{"formula": "PtNiP₄", "sg": "P2₁/c", "case": "element: Pt", "xc": "r²SCAN, harmonic", "upper-to-lower edge frequency ratio of the lowest phonon band gap (r2SCAN, 1 if no gap)": 1.03, "zero-point energy EZP from r2SCAN phonons [meV/atom]": 56.4, "r2SCAN phonon entropy Sph(298 K) [J/(mol K)]": 120.0, "mean vibration frequency of platinum atoms with the r²SCAN meta-GGA [cm-1]": 159, "Pt-sublattice mean force constant at the r2SCAN level [N/m]": 342, "single-axis r.m.s. atomic displacement √⟨u²⟩ of Pt at T = 0 K (r2SCAN meta-GGA) [Å]": 0.025}